First-principles data

When Na2Cd2O3 (space group P21/c) is calculated with DFT (r2SCAN), the field gradient Vzz (Na) is 1.73 ×10²¹ V/m², the field gradient's asymmetry (Na) is 0.63, the quadrupole coupling size (Na) is 4.34 MHz, the highest NQR line (Na) is 2.31 MHz, the field gradient Vzz (Cd) is 14.4 ×10²¹ V/m² and the field gradient's asymmetry (Cd) is 0.53.
We ran DFT (r2SCAN) on CoSc6Se5 (space group C2/m) and found that its mean Bader charge (Co) is -2.44 e, its mean Bader charge (Sc) is 1.58 e and its mean Bader charge (Se) is -1.41 e.
We ran hybrid DFT (HSE06) on LiCrMo2O8 (space group P-1) and found that its electronic permittivity is 3.77, its refractive index is 1.94, its birefringence is 0.062, its reflectance below the gap is 0.102 and its electronic polarisability is 17.9 Å³ per formula unit.
We ran PET-OMat-S (machine-learned potential) on TaTiC (space group Cm) and found that its lowest optical phonon at the zone centre (negative if imaginary) is 108.8 cm⁻¹.
We ran DFT (r2SCAN) on full-Heusler Co2TiGa and found that its log moment slope with log volume is 1.90 and its hydrostatic bulk modulus is 175 GPa.
When ZrNb2Si6 (space group C222) is calculated with DFT (r2SCAN), the energy of formation is -0.52 eV/atom.
We ran PET-OMat-S (machine-learned potential) on Ta2Zr2MoP5 (space group P-6m2) (remark: without LO-TO splitting) and found that its top optical phonon is 402 cm-1.
We ran DFT (r2SCAN) on Mg2Pt2Al (space group Immm) and found that its quadrupole coupling size (Al) is 21.8 MHz and its highest NQR line (Al) is 6.25 MHz.
We ran r2SCAN + spin-orbit coupling on mobile holes (h⁺) in Sc2(CO3)3 (space group I213) (remark: The holes are so heavy that they may hop rather than move in bands, which the calculation assumes) and found that its highest power factor over relaxation time (300 K) is 6.1 ×10¹⁰ W/(m K² s), its highest power factor over relaxation time (600 K) is 5.2 ×10¹⁰ W/(m K² s) and its highest power factor over relaxation time (900 K) is 4.6 ×10¹⁰ W/(m K² s).
When Sc2IrZn (space group Fm-3m) is calculated with DFT (r2SCAN), the plasma frequency is 4.92 eV, the rms Fermi velocity is 5.64 ×10⁵ m/s and the resistivity times mean free path is 11.7 ×10⁻¹⁶ Ω m².
We ran r2SCAN+rVV10 on PtTeS (space group P3m1) and found that its resistivity times mean free path along worst axis is 40.0 ×10⁻¹⁶ Ω m².
When BiOF (space group R-3m) is calculated with DFT (r2SCAN), the electrons per atom (filled shells, Bi 6s) is 1.8, the band centre from the valence band top (filled shells, Bi 6s) is -7.87 eV, the electrons per atom (filled shells, Bi 6p) is 1.2, the band centre from the valence band top (filled shells, Bi 6p) is -3.67 eV, the electrons per atom (filled shells, O 2p) is 5.0 and the band centre from the valence band top (filled shells, O 2p) is -2.14 eV.